Computed values

[r2SCAN] monoclinic Sc₄W₂Sn₃C₃ (C2/c, #15): formation energy = -0.57 eV/atom
[r2SCAN] monoclinic ordered RuAs₀.₅P₁.₅ (Pm, #6): formation energy = -0.62 eV/atom
[r2SCAN] orthorhombic Mo₃B₂C (Cmmm, #65): formation energy = -0.34 eV/atom
[r2SCAN+rVV10] tetragonal CsSr₅N₁₀ (P4/mmm, #123): formation energy = -0.64 eV/atom
[MACE-MPA-0 (machine-learned potential)] CaYSeS (P4mm), 4 + 4 superlattice: formation energy = -1.96 eV/atom
[PBEsol] PbB2ZrS6 (R-3): formation energy = -0.70 eV/atom
[r2SCAN] orthorhombic Ca₂Pt₂Ge₃ (Cmcm, #63): formation energy = -0.80 eV/atom
[r2SCAN+U] cubic Fr₂NaCeBr₆ (Fm-3m, #225): formation energy = -2.10 eV/atom